First-principles data

r2SCAN gives BaNb2O5 (Cmmm) a lowest principal plasma energy of 2.30 eV and an α_sol (flat surface) of 50 %. LDA gives antiperovskite Ti3InC (Pm-3m) a density of electronic states g(E) within roughly 0.2 eV on either side of the Fermi level of 0.672 states/eV per atom. r²SCAN+rVV10 predicts that CsSnI2Cl (Pnma) has an electron effective mass of 0.21 m_0. MS2 gives Ti3NbH8 (Pm-3m) an atomic volume of 7 Å³/atom. r2SCAN predicts that YPt2 (Fd-3m) (at the lattice parameters of YIr2) has a density of electronic states g(E) within roughly 0.2 eV on either side of the Fermi level of 0.470 states/eV per atom, a free-carrier plasma energy averaged over all directions of 3.767 eV and a bulk resistivity × MFP, directional mean of 18.04 10⁻¹⁶ Ω m². r2SCAN gives Pr2Co2SiC (Immm) a volumetric mass density of 6.73 g cm⁻³, an energy relative to competing phases of -2 meV atom⁻¹ and an electronic DOS g(EF) of 0.38 per eV per atom. r2SCAN predicts that Fe4HfN5 (R3m) has a maximum local magnetic moment of 3.31 μ_B, a saturation magnetization of 0.00 T and an absolute value of the spin polarization at EF of 0.0 %. LDA gives LaBi3 (Pm-3m) a density of electronic states g(E) within roughly 0.2 eV on either side of the Fermi level of 0.556 states/eV per atom.